DFT results

When tetragonal NbTiSi in P4/nmm, #129 is calculated with optB88-vdW, the cell volume is 100.4 Å³ and the number of formula units Z is 2.
We ran PET-OMat-S (machine-learned potential) on monoclinic Cs<sub>2</sub>AsP<sub>2</sub> in C2/m, #12 and found that its cell volume is 787.2 Å³ and its number of formula units Z is 4.
We ran TM on MnIr2Ge in Fm-3m and found that its cell volume is 221.5 Å³ and its number of atoms in the cell is 16.
When monoclinic WTiGe<sub>2</sub>Si<sub>2</sub> in C2, #5 is calculated with r2SCAN+rVV10+SOC, the cell volume is 174.0 Å³, the number of atoms in the cell is 12 and the volume per atom is 14.50 Å³.
We ran DFT (r2SCAN) on CaZnSn in P63mc and found that its cell volume (6 atoms) is 141.5 Å³.
When SiSn in F-43m is calculated with GFN1-xTB (tight binding), the cell volume is 219.5 Å³, the number of formula units Z is 4 and the volume per atom is 27.44 Å³.
When orthorhombic Cs<sub>4</sub>GeP<sub>4</sub>Se<sub>12</sub> in Pca2<sub>1</sub>, #29 is calculated with DFT (LDA), the cell volume (Z = 4) is 2445 Å³ and the volume per atom is 29.11 Å³.
We ran DFT (r2SCAN) on tetragonal Pb<sub>3</sub>La<sub>6</sub>O<sub>2</sub> in I4/mmm, #139 and found that its cell volume is 653.7 Å³ and its number of formula units Z is 2.
We ran DFT (r2SCAN) on monoclinic Nb6C5 in C2/m and found that its cell volume (22 atoms) is 268.8 Å³.
We ran r2SCAN+rVV10 on hexagonal W<sub>3</sub>TaCsS<sub>8</sub> in P-6m2, #187 and found that its cell volume (13 atoms) is 320.8 Å³ and its volume per atom is 24.68 Å³.
When monoclinic NaSb in P2<sub>1</sub>/c, #14 is calculated with optB86b-vdW, the cell volume (Z = 8) is 471.4 Å³.
When LiBaBi in P-6m2 is calculated with DFT (PBEsol), the cell volume (Z = 1) is 97.05 Å³ and the volume per atom is 32.35 Å³.
When tetragonal MoGeP in P4/nmm, #129 is calculated with hybrid DFT (HSE06), the cell volume is 88.93 Å³ and the number of formula units Z is 2.
When orthorhombic yttrium orthoniobate in Cmc2<sub>1</sub>, #36 is calculated with DFT (r2SCAN), the cell volume (24 atoms) is 314.5 Å³.
When HfTaC2 in R-3m is calculated with DFT (r2SCAN), the cell volume (hexagonal axes, 12 atoms) is 140.6 Å³.
We ran DFT (PBE) on orthorhombic Ni<sub>4</sub>Dy<sub>3</sub>As<sub>4</sub> in Pmmm, #47 and found that its cell volume is 190.1 Å³, its number of formula units Z is 1 and its volume per atom is 17.28 Å³.